Computed values

According to r2SCAN meta-GGA, PdIr2Ge (P21/m, no. 11) has a total magnetic moment per formula unit of 0.00 μB.
According to r2SCAN+U, CoSO4·H2O (C2/c, no. 15) has a total magnetic moment per formula unit of 0.00 μB.
According to r2SCAN+U, Li3V4O8 (C2/m) has a total magnetic moment per formula unit of 0.00 μB.
At the r2SCAN meta-GGA level, Mo3CsTe6 (P-1, no. 2) shows a total magnetic moment per formula unit of 0.00 μB.
At the HSE03 level, rokühnite (H4FeO2Cl2) (remark: other calculations of this phase find no net moment) shows a total magnetic moment per formula unit of 4.00 μB.
According to r2SCAN+rVV10, D03 Fe3Co (Fm-3m) has a total magnetic moment per formula unit of 9.75 μB.
At the r2SCAN+rVV10 level, SnLi2K2Te4 (Ibam, no. 72) shows a total magnetic moment per formula unit of 0.00 μB.
At the r2SCAN meta-GGA level, NiZr3Sc3Te2 (P-62m, no. 189) shows a total magnetic moment per formula unit of 0.00 μB.
At the AM05 level, AlTi2InSb4 (R3m, no. 160) (remark: another spin order may be lower) shows a total magnetic moment per formula unit of 1.65 μB.
At the GGA-PBEsol level, MnS (Cmc21) shows a total magnetic moment per formula unit of 0.00 μB.
At the r2SCAN meta-GGA level, hexagonal perovskite rubidium magnesium hydride shows a total magnetic moment per formula unit of 0.00 μB.
At the r2SCAN meta-GGA level, Ga2Fe3 (R-3m, no. 166) shows a total magnetic moment per formula unit of 7.17 μB.
According to r2SCAN+rVV10, Al2GaN3 (Cmc21, no. 36) has a total magnetic moment per formula unit of 0.00 μB.
At the DFT-LDA level, Fe3CoNi2Sn6 (Cmmm) (remark: another spin order may be lower) shows a total magnetic moment per formula unit of 5.35 μB.
At the r2SCAN meta-GGA level, TiWSiO7 (P21) shows a total magnetic moment per formula unit of 0.00 μB.
At the r2SCAN+rVV10 level, super-Cmcm indium antimonide shows a total magnetic moment per formula unit of 0.00 μB.
According to GGA-PBEsol, KSr2Cu (P-3m1) has a total magnetic moment per formula unit of 0.00 μB.
According to PBE+U, VLiAs2O7 (P21, no. 4) (remark: another spin order may be lower) has a total magnetic moment per formula unit of 2.00 μB.
At the r2SCAN+rVV10 level, CdCu2PbTe2S2 (C2, no. 5) shows a total magnetic moment per formula unit of 0.00 μB.
At the GGA-PBE level, lanthanum phosphate (P6222, no. 180) shows a total magnetic moment per formula unit of 0.00 μB.
According to r2SCAN meta-GGA, alpha-europium molybdate (remark: the magnetic order is undecided) has a total magnetic moment per formula unit of 12.00 μB.
According to HSE06 hybrid DFT, TiCu2Pd (P4/mmm) (remark: another spin order may be lower) has a total magnetic moment per formula unit of 1.89 μB.
At the GGA-PBE level, Ni2AlO4 (I41/amd) (remark: not the ground state) shows a total magnetic moment per formula unit of 0.00 μB.
According to GGA-PBE, ScH2 (Pnma) has a total magnetic moment per formula unit of 0.00 μB.
At the r2SCANh level, TaTiLaO6 (P312, no. 149) shows a total magnetic moment per formula unit of 0.00 μB.
At the r2SCAN meta-GGA level, Cs2GdGaO4 (I-4) (remark: the magnetic order is undecided) shows a total magnetic moment per formula unit of 7.00 μB.
According to r2SCAN+rVV10, Pr5C2Cl9 (P-1) (remark: 4f moments left out) has a total magnetic moment per formula unit of 0.00 μB.
According to r2SCAN meta-GGA, Al4HfMg (F-43m, no. 216) has a total magnetic moment per formula unit of 0.00 μB.
According to r2SCAN+rVV10, Cs4Y3NpSe8 (R-3m) has a total magnetic moment per formula unit of 4.0 μB.
According to r2SCAN+rVV10, Cs4HfSe4 (I-42m) has a total magnetic moment per formula unit of 0.00 μB.
At the GGA-PBE level, ZnFeBaAs2 (Pnma, no. 62) shows a total magnetic moment per formula unit of 0.00 μB.
According to GGA-PBE, MgCeLi (P63/mmc, no. 194) has a total magnetic moment per formula unit of 0.00 μB.